First-principles data

| Crystal | Symmetry | System | Method | Peak figure of merit with holes at 600 K for the lattice scaled from 300 K |
|---|---|---|---|---|
| Ga2SeSi | I-42d | - | derived from AMSET without the carriers' screening of phonons (r2SCAN's bands fitted to HSE06's, with spin-orbit coupling), and from the phonons' Boltzmann equation (r2SCAN) | 0.37 |
| GeIn2N4Zn | Pc | temperature: 600, bands: hse06, carriers: holes, doping: 19 | derived from AMSET without the carriers' screening of phonons (r2SCAN's bands fitted to HSE06's, with spin-orbit coupling), and from the phonons' Boltzmann equation (r2SCAN) | 0.0408 |